Computed values

At the r2SCAN+rVV10+SOC level, Ca2CuZn6 [P-3m1, #164] shows a cell volume of 158.1 Å³ and a number of atoms in the cell of 9.
At the PBE+D3(BJ) level, NbSeS [P-6m2] shows a cell volume of 239.1 Å³, a number of formula units Z of 4 and a volume per atom of 19.93 Å³.
According to LDA+U, K3VO4 [I-42m, #121] has a cell volume (16 atoms) of 299.8 Å³.
At the HSE06 level, HfNF [P4/nmm] shows a cell volume (Z = 2) of 72.30 Å³.
At the GFN1-xTB (tight binding) level, PbGe7 [P3m1, #156] shows a cell volume of 209.5 Å³, a number of formula units Z of 1 and a volume per atom of 26.18 Å³.
At the r2SCAN+D3 level, TiO(SO4) [Cmcm, #63] shows a cell volume of 386.7 Å³, a number of formula units Z of 4 and a volume per atom of 13.81 Å³.
At the r2SCAN level, ZrRh3Ge2 [P21/m, #11] shows a cell volume (12 atoms) of 184.6 Å³.
According to r2SCAN+rVV10, LiCoTiO4 [Imma, #74] has a cell volume of 267.7 Å³ and a number of formula units Z of 4.
At the r2SCAN level, MgS [F-43m, #216] shows a cell volume (Z = 4) of 180.7 Å³ and a volume per atom of 22.58 Å³.
According to MACE-MPA-0 (machine-learned potential), MgCd2Te3 [Pm, #6] has a cell volume of 434.0 Å³ and a number of formula units Z of 2.
At the SevenNet-l3i5 (machine-learned potential) level, Ba2TiTaO6 [P4/mmm, #123] shows a cell volume of 137.5 Å³ and a number of atoms in the cell of 10.
At the WC level, ZrSiO4 [Cmmm, #65] shows a cell volume of 123.4 Å³ and a number of formula units Z of 2.
According to rigid-ion Morse (force field), rutile SnO2 has a cell volume (Z = 2) of 71.80 Å³.
According to MACE-MPA-0 (machine-learned potential), GeSb2Se2Te2 [R-3m, #166] has a cell volume (hexagonal axes, 21 atoms) of 574.5 Å³.
At the r2SCAN level, ScW3Re2B4 [Pmmm, #47] shows a cell volume of 115.4 Å³ and a number of atoms in the cell of 10.
According to r2SCAN, Y3ScAs3S [Amm2] has a cell volume of 366.4 Å³, a number of formula units Z of 2 and a volume per atom of 22.90 Å³.